r²SCAN + spin-orbit coupling gives mobile holes (h⁺) in In<sub>4</sub>CdP<sub>4</sub>S (space group R3m) (remark: The undoped crystal's own electrons and holes change the coefficient by 10 μV/K or more up to 10¹⁸ per cm³ at 900 K, and the second set's often at heavier doping and lower temperature too. Those values hang on the gap, and on giving electrons and holes the same relaxation time. r2SCAN usually makes a gap too narrow. HSE06 gives these bands a gap of 1.28 eV) a Seebeck coefficient at 900 K and a carrier concentration of 1e+18 cm⁻³ of 592 uV/K, a Seebeck coefficient at 900 K and a carrier concentration of 1e+19 cm⁻³ of 431 uV/K, a Seebeck coefficient at 900 K and a carrier concentration of 1e+20 cm⁻³ of 239 uV/K and a Seebeck coefficient at 900 K and a carrier concentration of 1e+21 cm⁻³ of 97 uV/K.

HSE06 + spin-orbit coupling gives electrons in CuGa2AsSe2 (space group I-4m2) a Seebeck coefficient at 900 K and a carrier concentration of 1e+18 cm⁻³ of -348 uV/K, a Seebeck coefficient at 900 K and a carrier concentration of 1e+19 cm⁻³ of -175 uV/K and a Seebeck coefficient at 900 K and a carrier concentration of 1e+20 cm⁻³ of -100 uV/K.

HSE06 + spin-orbit coupling predicts that electrons in Mg3Sb2 (space group P-3m1) has a Seebeck coefficient at 900 K and a carrier concentration of 1e+18 cm⁻³ of -224 uV/K, a Seebeck coefficient at 900 K and a carrier concentration of 1e+19 cm⁻³ of -386 uV/K, a Seebeck coefficient at 900 K and a carrier concentration of 1e+20 cm⁻³ of -250 uV/K and a Seebeck coefficient at 900 K and a carrier concentration of 1e+21 cm⁻³ of -96 uV/K.

r²SCAN + spin-orbit coupling gives CB electrons in magnesium fluoride (MgF<sub>2</sub>) (space group Pa-3) a Seebeck coefficient at 900 K and a carrier concentration of 1e+18 cm⁻³ of -550 uV/K, a Seebeck coefficient at 900 K and a carrier concentration of 1e+19 cm⁻³ of -354 uV/K and a Seebeck coefficient at 900 K and a carrier concentration of 1e+20 cm⁻³ of -169 uV/K.

r²SCAN + spin-orbit coupling gives mobile holes (h⁺) in SnZnYb (space group P6<sub>3</sub>mc) (remark: The undoped crystal's own electrons and holes change the coefficient by 10 μV/K or more up to 10²¹ per cm³ at 300 K, up to 10²¹ at 600 K and up to 10²¹ at 900 K, and the second set's often at heavier doping and lower temperature too. Those values, of which some even have their sign reversed, hang on the overlap, and on giving electrons and holes the same relaxation time. r2SCAN can close a real gap) a Seebeck coefficient at 900 K and a carrier concentration of 1e+18 cm⁻³ of -67 uV/K, a Seebeck coefficient at 900 K and a carrier concentration of 1e+19 cm⁻³ of -67 uV/K, a Seebeck coefficient at 900 K and a carrier concentration of 1e+20 cm⁻³ of -68 uV/K and a Seebeck coefficient at 900 K and a carrier concentration of 1e+21 cm⁻³ of -72 uV/K.

r²SCAN + spin-orbit coupling gives CB electrons in thulium(III) sulfide (Tm<sub>2</sub>S<sub>3</sub>) (space group R-3c) a Seebeck coefficient at 900 K and a carrier concentration of 1e+18 cm⁻³ of -786 uV/K, a Seebeck coefficient at 900 K and a carrier concentration of 1e+19 cm⁻³ of -587 uV/K, a Seebeck coefficient at 900 K and a carrier concentration of 1e+20 cm⁻³ of -389 uV/K and a Seebeck coefficient at 900 K and a carrier concentration of 1e+21 cm⁻³ of -192 uV/K.

HSE06 + spin-orbit coupling predicts that CB electrons in lithium metaborate (LiBO<sub>2</sub>) (space group I-42d) has a Seebeck coefficient at 900 K and a carrier concentration of 1e+18 cm⁻³ of -553 uV/K, a Seebeck coefficient at 900 K and a carrier concentration of 1e+19 cm⁻³ of -356 uV/K and a Seebeck coefficient at 900 K and a carrier concentration of 1e+20 cm⁻³ of -171 uV/K.

HSE06 + spin-orbit coupling gives holes in Li4Sr3Ge2N6 (space group C2/m) a Seebeck coefficient at 900 K and a carrier concentration of 1e+18 cm⁻³ of 735 uV/K, a Seebeck coefficient at 900 K and a carrier concentration of 1e+19 cm⁻³ of 536 uV/K, a Seebeck coefficient at 900 K and a carrier concentration of 1e+20 cm⁻³ of 340 uV/K and a Seebeck coefficient at 900 K and a carrier concentration of 1e+21 cm⁻³ of 158 uV/K.

r²SCAN + spin-orbit coupling gives CB electrons in tetragonal silicon disulfide a Seebeck coefficient at 900 K and a carrier concentration of 1e+18 cm⁻³ of -664 uV/K, a Seebeck coefficient at 900 K and a carrier concentration of 1e+19 cm⁻³ of -467 uV/K, a Seebeck coefficient at 900 K and a carrier concentration of 1e+20 cm⁻³ of -283 uV/K and a Seebeck coefficient at 900 K and a carrier concentration of 1e+21 cm⁻³ of -138 uV/K.

r²SCAN + spin-orbit coupling predicts that mobile holes (h⁺) in CH<sub>3</sub>NH<sub>3</sub>AsO<sub>2</sub>·H<sub>2</sub>O (space group P2<sub>1</sub>) has a Seebeck coefficient at 900 K and a carrier concentration of 1e+18 cm⁻³ of 684 uV/K, a Seebeck coefficient at 900 K and a carrier concentration of 1e+19 cm⁻³ of 485 uV/K, a Seebeck coefficient at 900 K and a carrier concentration of 1e+20 cm⁻³ of 287 uV/K and a Seebeck coefficient at 900 K and a carrier concentration of 1e+21 cm⁻³ of 94 uV/K.

r²SCAN + spin-orbit coupling gives CB electrons in GaInZn<sub>4</sub>O<sub>7</sub> (space group P6<sub>3</sub>/mmc) a Seebeck coefficient at 900 K and a carrier concentration of 1e+18 cm⁻³ of -424 uV/K, a Seebeck coefficient at 900 K and a carrier concentration of 1e+19 cm⁻³ of -229 uV/K and a Seebeck coefficient at 900 K and a carrier concentration of 1e+20 cm⁻³ of -84 uV/K.

HSE06 + spin-orbit coupling gives holes in Ge3TeSe2 (space group P3m1) a Seebeck coefficient at 900 K and a carrier concentration of 1e+19 cm⁻³ of 337 uV/K, a Seebeck coefficient at 900 K and a carrier concentration of 1e+20 cm⁻³ of 240 uV/K and a Seebeck coefficient at 900 K and a carrier concentration of 1e+21 cm⁻³ of 101 uV/K.